{"compound": "AuPd6La2B", "space_group": "C2/m", "method": "r2SCAN", "real part ε1 of the complex permittivity for 633 nm light": -0.89, "imaginary dielectric function ε2(633 nm)": 17}
{"compound": "Si2GeC", "space_group": "P-4m2", "method": "HSE12s", "remark": "doubtful: the cell and its end members may not have kept one structure", "energy of mixing ΔE_mix (reference states: SiC and SiGe, both in space group F-43m) [meV/atom]": 488.4}
{"compound": "Sr4Pd3Bi8", "space_group": "P-4m2", "method": "r2SCAN+rVV10", "unscreened free-carrier plasma energy ħω_p [eV]": 4.60, "minimum unscreened plasma energy over polarizations [eV]": 1.30, "lowest plasmon frequency [eV]": 12.64, "plasmonic FOM (−Re ε/Im ε) at 633 nm": 1.1, "total solar absorptance of an opaque surface [%]": 34, "fraction of daylight transmitted by a 10-nm-thick film [%]": 53}
{"compound": "a-Te-Ge-As-Sn (26 at.% Ge, 19 at.% As and 5 at.% Sn, balance Te)", "method": "r2SCAN+rVV10", "remark": "a learned potential made the glass", "density [g cm⁻³]": 5.351, "tensile modulus [GPa]": 24.262, "mean coordination": 2.833, "average bond length d_avg [Å]": 2.660, "formation energy E_f [eV/atom]": 0.048}
{"compound": "Sc6C2O2N", "space_group": "C2/m", "method": "r2SCAN", "Vzz(C) [×10²¹ V/m²]": 0.51, "EFG asymmetry (C)": 0.19, "Vzz(O) [×10²¹ V/m²]": -1.03, "EFG asymmetry (O)": 0.26, "magnitude of the O quadrupole coupling constant [MHz]": 0.639, "highest pure quadrupole resonance frequency of oxygen [MHz]": 0.189}
{"compound": "BaS3", "space_group": "P-421m", "system": "(101) surface", "method": "r2SCAN", "surface energy per unit area [J/m^2]": 0.37}
{"compound": "Co9TaSc2", "space_group": "R-3m", "method": "r2SCAN", "ħω_p [eV]": 3.10, "rms band velocity at the Fermi level [×10⁵ m/s]": 2.06, "λ × ρ0 [×10⁻¹⁶ Ω m²]": 13.1, "ħω_p,min [eV]": 3.04, "ħω_p (max) [eV]": 3.22, "product of resistivity and electron mean free path along the most favourable axis [×10⁻¹⁶ Ω m²]": 12.8}
{"compound": "zirconium tungstate", "space_group": "C2/c", "method": "MS0", "harmonic mean of the directional hole effective masses [m_0]": 2.491, "median energy of optical transitions [eV]": 7.204}
{"compound": "AuBa4O", "space_group": "P21/m", "method": "r2SCAN", "ΔE_hull [meV/atom]": 24, "cohesive energy of the solid [eV/atom]": 3.59, "density [g cm⁻³]": 4.47, "formation energy with SOC [eV/atom]": -1.181}
{"compound": "Pd6RuNb2", "space_group": "C2/m", "method": "r2SCAN", "interband imaginary permittivity ε″ at 3 eV": 23, "interband imaginary permittivity ε″ at 5 eV": 7.9}
{"compound": "Ga2Co3Ge", "space_group": "Cmmm", "system": "(010) face, outermost layer Ga, subsurface Co", "method": "r2SCAN", "isotropic surface stress f (tensile positive) [N/m]": 4.3}
{"compound": "Hf2ZrPd9", "space_group": "P4/mmm", "method": "r2SCAN", "electronic density of states N(EF) with SO coupling [per eV per atom]": 0.17}